DFT results

Formula & Space group & System & Method & Result \\
\hline
rhombohedral Cd$_2$Be$_2$S$_3$Se & R3m & uniaxial [1$\bar{1}$00] strain of -1.5% & r²SCAN & lowest optical phonon at the zone centre (negative if imaginary) 31.15 cm⁻¹; mean electronic relative permittivity 5.474; long-wavelength refractive index (mean over directions) 2.340 \\
rhombohedral GeSe$_2$ & R$\bar{3}$m & constrained to the HfSe$_2$ lattice & rVV10 & lowest optical phonon at the zone centre (negative if imaginary) 80.25 cm⁻¹ \\
rhombohedral MgPb$_3$Se$_3$Te & R3m & - & GFN1-xTB (tight binding) & lowest optical phonon at the zone centre (negative if imaginary) 42.85 cm⁻¹ \\
tetragonal TiNbSb & P4/nmm & - & HSE06 & lowest optical phonon at the zone centre (negative if imaginary) 105.7 cm⁻¹ \\
trigonal HfSeTe & P3m1 & under an applied pressure of 3 GPa & r2SCAN+D3(BJ) & lowest optical phonon at the zone centre (negative if imaginary) 24.45 cm⁻¹ \\
HfCoNiSi3 & R3m & - & HSE06 & lowest optical phonon at the zone centre (negative if imaginary) 117.2 cm⁻¹ \\
tetragonal Ag$_2$CuAsTe$_4$ & I$\bar{4}$ & (110) in-plane biaxial strain of +1% & r²SCAN & lowest optical phonon at the zone centre (negative if imaginary) 25.18 cm⁻¹ \\
tetragonal Sr$_4$ZnMg & P4/mmm & - & MACE-MPA-0 (machine-learned potential) & lowest optical phonon at the zone centre (negative if imaginary) 41.22 cm⁻¹ \\